| formula | space group | theory | density [g/cc] | formation energy with respect to competing phases [meV per atom] | atomisation energy per atom [eV/atom] | electronic density of states at the Fermi level N(EF) [per eV per atom] |
|---|---|---|---|---|---|---|
| Co₂GeTe₅ | Pbam, No. 55 | r²SCAN+rVV10 | 7.03 | 7 | 3.47 | 0.05 |